Computed values

HfWO5 [Pm]
functional: PBEsol
cell volume V (Z = 1): 95.25 Å³

ZrSn2F8 [P-1]
functional: r²SCAN+rVV10
cell volume V: 171.6 Å³
number of atoms in the cell: 11
volume per atom: 15.60 Å³

Cu2ZnSiTe2Se2 [C2]
functional: r²SCAN+rVV10
cell volume V (16 atoms): 375.7 Å³
volume per atom: 23.48 Å³

LiAu3Sn4 [P6_3mc]
functional: r2SCAN
cell volume V (Z = 2): 366.7 Å³
volume per atom: 22.92 Å³

Cs2PbCdBr3Cl3 [Cmmm]
functional: PET-OMat-S (machine-learned potential)
cell volume V: 734.6 Å³
number of formula units Z: 2

WMo [R-3m]
functional: r2SCAN
cell volume V (hexagonal axes): 97.57 Å³
number of formula units Z: 3

ordered Mg0.2Zn0.8S [I-4]
functional: r²SCAN+rVV10
cell volume V: 399.0 Å³
number of atoms in the cell: 20
volume per atom: 19.95 Å³

Ga5N2As3 [R3m]
functional: SevenNet-0 (machine-learned potential)
cell volume V (hexagonal axes, 30 atoms): 573.2 Å³

K3La2TbS6 [C2/m]
functional: r2SCAN
cell volume V (24 atoms): 675.9 Å³

UCo4Sn [F-43m]
functional: PET-OMat-S (machine-learned potential)
cell volume V: 337.3 Å³
number of atoms in the cell: 24

NiRuSi4 [P4/mmm]
functional: r2SCAN
cell volume V: 83.13 Å³
number of formula units Z: 1

HfZr2GeO8 [I-42m]
functional: HSE06
cell volume V (Z = 2): 260.5 Å³
volume per atom: 10.86 Å³